First-principles data

r2SCAN+D4 run on TiIBr (P3m1, No. 156) (remark: the crystal is unstable) finished: energy to give off solid I = 1.35 eV per I atom